[r2SCAN+U] BaNi2(AsO4)2 in R-3, at 300 K: cutoff frequency for 50% of the phonon heat transport in 100 nm grains = 80 cm-1, cutoff frequency for 90% of the phonon heat transport in 100 nm grains = 215 cm-1